L12 Fe₃Pt, (111) biaxial strain, ε = -0.5% by PBEsol+DMFT -> largest lasting moment of a d shell in the paramagnet 2.291 μB, largest instantaneous moment of a d shell 2.649 μB
tetragonal BaRuPF (space group P4/nmm), uniaxial [100] strain of +2% by PBEsol+DMFT -> largest lasting moment of a d shell in the paramagnet 0.066 μB, largest instantaneous moment of a d shell 1.424 μB, mass enhancement of the quasiparticles 1.098
Ru4Rh3Co (space group Pm), -0.8% biaxial strain in the (001) plane by PBEsol+DMFT -> largest lasting moment of a d shell in the paramagnet 0.646 μB, largest instantaneous moment of a d shell 1.632 μB, mass enhancement of the quasiparticles 1.406
orthorhombic Pt₃Ni (space group Pmmm), (1 1 0) face, d_slab = 6.6 Å by PBEsol+DMFT -> largest lasting moment of a d shell in the paramagnet 0.739 μB, largest instantaneous moment of a d shell 1.078 μB
trigonal Mn₂Ga₂S₅ (space group P3̄m1), neutral gallium vacancy defect, supercell size: 36 atoms by PBEsol+DMFT (remark: not the ground state) -> largest lasting moment of a d shell in the paramagnet 4.718 μB, largest instantaneous moment of a d shell 4.749 μB
orthorhombic Hf₆Nb₂WIn₃ (space group Cmmm) by PBEsol+DMFT -> largest lasting moment of a d shell in the paramagnet 0.143 μB, largest instantaneous moment of a d shell 1.716 μB, mass enhancement of the quasiparticles 1.043
tetragonal Co₂B (space group I4/mcm) by PBEsol+DMFT -> largest lasting moment of a d shell in the paramagnet 0.452 μB, largest instantaneous moment of a d shell 1.493 μB
tetragonal Nb₃Au₂ (space group I4/mmm) by PBEsol+DMFT -> largest lasting moment of a d shell in the paramagnet 0.096 μB, largest instantaneous moment of a d shell 1.760 μB, mass enhancement of the quasiparticles 1.103
tetragonal Nb₂Al (space group I4/mcm) by PBEsol+DMFT -> largest lasting moment of a d shell in the paramagnet 0.101 μB, largest instantaneous moment of a d shell 1.762 μB, mass enhancement of the quasiparticles 1.124
orthorhombic Ba₂Ni₃P₃ (space group Immm) by PBEsol+DMFT -> largest lasting moment of a d shell in the paramagnet 0.131 μB, largest instantaneous moment of a d shell 1.000 μB, mass enhancement of the quasiparticles 1.301
Hf5VC2N4 (space group P3m1) by PBEsol+DMFT -> largest lasting moment of a d shell in the paramagnet 0.459 μB, largest instantaneous moment of a d shell 1.861 μB
D022 NbAl₃, +1.5% shear, axes [100] and [001] by PBEsol+DMFT -> largest lasting moment of a d shell in the paramagnet 0.029 μB, largest instantaneous moment of a d shell 1.699 μB, mass enhancement of the quasiparticles 1.084